DFT results

| Formula | Symmetry | Case | Theory | Remark | Result |
|---|---|---|---|---|---|
| LaSb3V | Pbcm, no. 57 | - | r2SCAN+rVV10 | - | 5s orbital population per Sb atom (occupied states) 1.6; Sb 5s-band center vs. E_F (occupied states) -9.32 eV; 5p orbital population per Sb atom (occupied states) 3.5; Sb 5p-band center vs. E_F (occupied states) -2.74 eV |
| LaSe3Y | Pnma, no. 62 | - | r2SCAN and r2SCAN+rVV10 | - | optical dielectric constant 8.02; phonon contribution to the static permittivity 10.5; refr. index 2.83; birefringence magnitude 0.038; electronic zero-frequency reflectivity R(0) 0.229; electronic contribution to the polarizability 21.9 Å³ per formula unit |
| CdCu2GeTe4 | I-42m, no. 121 | point defect Mn_Cu, on 1 of 8 sublattice sites | r2SCAN+rVV10 | doubtful: the moment doesn't fit the electron count, so bands are partly filled on this k-mesh | total spin magnetic moment of the cell 4.37 μ_B; largest local magnetic moment (spin contribution) 4.385 μ_B |
| plumboselite (O5Pb3Se) | - | - | rVV10 | - | calculated band gap 2.4 eV |
| LaAg35 | P-6m2 | dilute La solute | r²SCAN | - | impurity solution enthalpy 0.07 eV; dissolution energy per dopant atom at saturation 1.25 eV; ΔV per solute atom 19.1 Å3 |
| Ga2InIr | Cmcm, no. 63 | - | r²SCAN | - | average Bader volume of Ir 21.8 Å3; average Bader volume of In 18.0 Å3; average Bader volume of Ga 15.2 Å3 |
| Hg2Mg3S4Se2Zn | P1, no. 1 | - | PET-OMAD-S (machine-learned potential) | - | incompressibility 56 GPa |
| BiKP2S6 | P21, no. 4 | - | r2SCAN + spin-orbit coupling | - | electrical conductivity per relaxation time σ/τ of the undoped material at 900 K 6.7e-05 ×10¹⁸ per Ω m s |
| zirconium disulfide | R-3m, no. 166 | - | HSE06 + spin-orbit coupling | - | Seebeck coefficient S_a of the undoped material at 900 K -551 uV/K; intrinsic Seebeck coefficient along the c axis at 900 K 753 uV/K |
| C3CaLi2 | I4/mmm, no. 139 | - | r²SCAN | - | V/N 11 Å3/atom |
| BiO6ScZn2 | R3, no. 146 | - | GGA-PBEsol | doubtful | low-frequency dielectric constant 22 |
| O6PdRhSr | P312, no. 149 | - | r²SCAN | - | E_hull 72 meV/atom; cohesive energy per atom 4.31 eV/atom; density ρ 5.25 g/cm³ |
| Al7MgSr2 | P-4m2, no. 115 | - | r²SCAN | - | incompressibility 54 GPa |
| PuAmO3 | Pnma | - | r2SCAN+U | - | plutonium site moment 3.97 μ_B; americium site moment 5.81 μ_B |
| Li2Nb4O11 | C2/m, no. 12 | electrons in the conduction band | HSE06 + spin-orbit coupling | - | Seebeck coefficient at 300 K and a carrier concentration of 1e+18 cm⁻³ -609 uV/K; Seebeck coefficient at 300 K and a carrier concentration of 1e+19 cm⁻³ -411 uV/K; Seebeck coefficient at 300 K and a carrier concentration of 1e+20 cm⁻³ -214 uV/K; Seebeck coefficient at 300 K and a carrier concentration of 1e+21 cm⁻³ -48 uV/K |
| Al2Mg3N8Si3 | P21, no. 4 | - | HSE | - | calculated smallest direct band-gap energy E_g,dir 4.80 eV |
| SeTe3Zn4 | Pmm2, no. 25 | - | Stillinger-Weber (force field) | without LO-TO splitting | highest Γ-point phonon frequency 308 cm-1 |
| Mg2Si3O8 | C2/m | - | r²SCAN | - | conduction-band effective mass 0.41 m_0 |
| Ag2SbSn | P21/m, no. 11 | point defect Sn_Ag (q = 0) (site 1 of 2), supercell of 32 atoms | GGA-PBEsol | - | electronic density of states near the Fermi level (within about 0.4 eV) 0.389 states/eV per atom |
| LuSc3Ir4 | Im-3m | - | r²SCAN | - | intrinsic resistivity at 300 K 3 μΩ cm |
| C11H8FeN4O7 | P-1, no. 2 | - | r2SCAN+rVV10 | - | E_hull 290 meV/atom; cohesive energy per atom 5.16 eV/atom; density ρ 1.74 g/cm³ |
| CoPSc | P-62m, no. 189 | - | r²SCAN | - | maximum local spin magnetic moment μ_spin within a sphere 1.12 μ_B |
| BaCs5I6 | C2/m, no. 12 | - | r2SCAN+rVV10 | - | enthalpy of formation -1.7 eV/atom |
| Sc7Al8TiF48 | R-3 | (-111) surface | r²SCAN | - | surface energy 0.8 J/m² |
| AgAu4Ba2Zn3 | P-4m2, no. 115 | - | r²SCAN | - | electronic density of states N(E_F) with SO coupling 0.41 per eV per atom |
| GeIrTe | P21/c, no. 14 | - | HSE06 + spin-orbit coupling | - | intrinsic Seebeck coefficient at 600 K with DOS scattering 163 uV/K; intrinsic Seebeck coefficient at 900 K with DOS scattering 282 uV/K |
| potassium selenocyanate | P21/c, no. 14 | - | r2SCAN+rVV10 and r2SCAN | - | Froehlich coupling parameter of the electron polaron 3.35; binding energy of the electron polaron 77 meV; electron polaron mass 1.5 m_0; Fröhlich α (holes) 7.06; ⟨ħω_LO⟩ 22 meV |
| TiZr2Ru4Ge2Si2 | Immm | - | PET-OMAD-S (machine-learned potential) | - | min. optical phonon freq. at Γ (imag. as negative) 108.2 cm-1 |
| CrIrNiW | Pmmm, no. 47 | - | r²SCAN | - | N_5d(E_F) of W in states/(eV·W atom) 0.40; N_3d(E_F) of Cr in states/(eV·Cr atom) 0.62; N_3d(E_F) of Ni in states/(eV·Ni atom) 0.30; N_5d(E_F) of Ir in states/(eV·Ir atom) 0.33 |
| CaPtAl4Ge2 | R-3m | - | r²SCAN | - | mean Bader charge on calcium atoms 1.41 e; mean Bader charge on platinum atoms -4.13 e; mean Bader charge on aluminum atoms 1.88 e; mean Bader charge on germanium atoms -2.40 e |
| Cu3Pd12Sn4 | P63/m, no. 176 | - | r²SCAN | - | incompressibility 162 GPa |
| Ag2MgZn | Fm-3m, no. 225 | - | r²SCAN | - | main Raman peak position 98 cm-1 |